Computed values

Q: What does PET-OMat-S+D3(BJ) (machine-learned potential) give for 1T-HfS2 (space group P-3m1)?
A: The volume of the conventional unit cell is 64.48 Å³ and the number of formula units Z is 1.

Task: estimate the PET-OMAD-S (machine-learned potential) result for SnGe (space group No. 216).
Answer: unit cell volume 228.2 Å³ and number of formula units Z 4

Task: estimate the DFT-LDA result for KAsS2 (space group No. 164).
Answer: unit cell volume (4 atoms) 86.96 Å³

Task: estimate the GGA-PBEsol result for NbRhCuIn (space group F-43m).
Answer: volume of the unit cell (16 atoms) 248.3 Å³ and volume per atom 15.52 Å³

Q: What does r²SCAN give for Li6MgHf2Zr2N8 (space group R-3m)?
A: The unit-cell volume (hexagonal axes) is 585.4 Å³, the number of formula units Z is 3 and the volume per atom is 10.27 Å³.

Q: What does rev-vdW-DF2 give for TlHg2AuO4 (space group No. 87)?
A: The cell volume V is 296.5 Å³ and the number of atoms in the cell is 16.

Q: What does PET-OMAD-S+D3(BJ) (machine-learned potential) give for MoSTe (space group No. 160)?
A: The unit cell volume (hexagonal axes, Z = 3) is 171.0 Å³.

Task: estimate the HSEsol result for Co7Ga (space group I4/mmm) (remark: doubtful).
Answer: conventional cell volume (Z = 2) 179.1 Å³ and volume per atom 11.19 Å³

Task: estimate the DFT-LDA result for Mg4N2BrI (space group No. 166).
Answer: unit cell volume (hexagonal axes) 386.2 Å³, number of atoms in the cell 24 and volume per atom 16.09 Å³

Q: What does r²SCAN give for Pd5Zn3 (space group No. 65)?
A: The cell volume (Z = 2) is 228.2 Å³.

Q: What does Stillinger-Weber (force field) give for Zn5Se4Te (space group No. 119)?
A: The conventional cell volume (20 atoms) is 479.7 Å³.

Task: estimate the HSE result for TiVC (space group No. 122).
Answer: unit cell volume 281.8 Å³ and number of atoms in the cell 24